## Fe₇Pd₂ (P3̄1m, No. 162)
HSEsol results
remark: doubtful: the cells may be in different spin or electronic states, so their differences needn't come from the stated change
unit-cell volume (Z = 1): 116.2 Å³

## CdSnO2 (Imma)
HSE06+D3 results
unit-cell volume (16 atoms): 277.9 Å³

## AlHgZr₂ (P4/mmm, No. 123)
DFT-PBEsol results
unit-cell volume (4 atoms): 78.15 Å³

## Ca₂N₂S (C2/c, No. 15)
SevenNet-0 (machine-learned potential) results
remark: doubtful
unit-cell volume (20 atoms): 351.8 Å³
volume per atom: 17.59 Å³

## Ni₂LuGe₂ (I4/mmm, No. 139)
DFT (r2SCAN) results
unit-cell volume: 154.2 Å³
number of atoms in the cell: 10

## Ga₃ZnCu₄Sr₂ (P4̄m2, No. 115)
DFT (r2SCAN) results
unit-cell volume (Z = 1): 187.5 Å³

## Mg₄Co (Pm3̄m, No. 221)
rVV10 results
unit-cell volume: 112.2 Å³
number of formula units Z: 1
volume per atom: 22.45 Å³

## PbHgSeTe (R3m, No. 160)
DFT (LDA) results
unit-cell volume (hexagonal axes, 12 atoms): 414.5 Å³